DFT results

Compound	Symmetry	Case	Method	Remark	Seebeck coefficient at 300 K (doping 1e+18 per cm³) [μV/K]	Seebeck coefficient at 300 K (doping 1e+19 per cm³) [μV/K]	Seebeck coefficient at 300 K (doping 1e+20 per cm³) [μV/K]	Seebeck coefficient at 300 K (doping 1e+21 per cm³) [μV/K]
DyRh3C	Pm-3m, cubic	holes	r²SCAN with spin–orbit coupling	The undoped crystal's own electrons and holes change the coefficient by 10 μV/K or more up to 10²⁰ per cm³ at 300 K, up to 10²⁰ at 600 K and up to 10²¹ at 900 K, and the second set's often at heavier doping and lower temperature too. Those values, of which some even have their sign reversed, hang on the overlap, and on giving electrons and holes the same relaxation time. r2SCAN can close a real gap. In the DFT code and without spin-orbit coupling, HSE06 gives these bands no gap	-10	-10	-9	17